Simulation summary

IrPdPt3 (space group #2) | r²SCAN | theoretical energy gap 0.0 eV
BaAg2In3 (space group Cmcm) | r²SCAN | average Ba Bader charge 1.23 e | average Ag Bader charge -0.42 e | average In Bader charge -0.13 e
YbCl2 (space group P-3m1) | rev-vdW-DF2 (remark: 4f levels left out) | theoretical energy gap 5.3 eV
W2MoTe4Se2 (space group #156) | r2SCAN with spin–orbit coupling (remark: The undoped crystal's own electrons and holes change the coefficient by 10 μV/K or more up to 10¹⁸ per cm³ at 300 K, up to 10¹⁹ at 600 K and up to 10²⁰ at 900 K, and the second set's often at heavier doping and lower temperature too. Those values, of which some even have their sign reversed, hang on the gap, and on giving electrons and holes the same relaxation time. r2SCAN usually makes a gap too narrow. HSE06 gives these bands a gap of 0.38 eV) | intrinsic σ/τ along the a axis at 300 K 0.050 ×10¹⁸ per Ω m s | intrinsic σ/τ along the a axis at 600 K 0.78 ×10¹⁸ per Ω m s | intrinsic σ/τ along the a axis at 900 K 2.3 ×10¹⁸ per Ω m s
BaFe8As4 (space group I4/m) | r²SCAN | Ba 5p electron count per atom (filled states) 6.0 | band center ε_5p − EF of occupied Ba states -13.98 eV | Fe 3d electron count per atom (filled states) 6.7 | band center ε_3d − EF of occupied Fe states -2.88 eV | As 4s electron count per atom (filled states) 1.7 | band center ε_4s − EF of occupied As states -11.94 eV
CdSe (space group P63/m) | r2SCAN+rVV10 | electron density-of-states effective mass 0.15 m_e | conduction-band effective DOS at 300 K 1.5e+18 cm^-3 | ΔE to next CB 1.66 eV | effective hole mass 0.62 m_e | density of states effective mass of holes 0.93 m_e | VB effective density of states at 300 K 2.2e+19 cm^-3 [observed: CdSe (P63mc): hole mass 0.6 m_e (density-of-states)]
LiGa (space group Fd-3m), holes | r2SCAN with spin–orbit coupling (remark: The undoped crystal's own electrons and holes change the coefficient by 10 μV/K or more up to 10²⁰ per cm³ at 300 K, up to 10²⁰ at 600 K and up to 10²⁰ at 900 K, and the second set's often at heavier doping and lower temperature too. Those values, of which some even have their sign reversed, hang on the overlap, and on giving electrons and holes the same relaxation time. r2SCAN can close a real gap. HSE06 gives these bands no gap) | S at carrier concentration 1e+18 cm⁻³ and T = 900 K -11 μV K⁻¹ | S at carrier concentration 1e+19 cm⁻³ and T = 900 K -10 μV K⁻¹ | S at carrier concentration 1e+20 cm⁻³ and T = 900 K 0 μV K⁻¹ | S at carrier concentration 1e+21 cm⁻³ and T = 900 K 37 μV K⁻¹
calcium chromate(VI) (space group #141), Ca interstitial (Ca_i) | r2SCAN with HSE06 band edges (remark: further charges may be stable) | zero-phonon line energy E_ZPL for capture of a hole by the defect with charge +1 2.46 eV | lattice reorganization energy λ (h⁺ capture, initial q = +1) 0.45 eV | mean phonon energy ħω for hole capture at q = +1 85 meV | lower bound on the HR factor for hole capture at charge +1 5.3 | classical barrier ΔEb for non-radiative hole capture in the +1 charge state 2.24 eV | free-to-bound emission peak (radiative hole capture, initial q = +1) 2.01 eV
Zr4O5N2 (space group #1) | r²SCAN | elastic stiffness constant C45 -28.3 GPa | elastic stiffness constant C46 -0.1 GPa | elastic stiffness constant C56 -1.0 GPa
Cs2MgSnTe4(301) slab (space group #121) | r2SCAN+rVV10 | surface energy γ 0.4 J m-2
I41/a ZrGeO4(001) on Pa-3 MgTe2(100) | r2SCAN+rVV10 | work of interfacial separation 0.743 J m-2 | shortest distance across the interface 2.06 Å | interface dipole Δ -0.605 eV
Nb6FeSb2 (space group #189) | r2SCAN+rVV10 | mean atomic volume 18 Å3/atom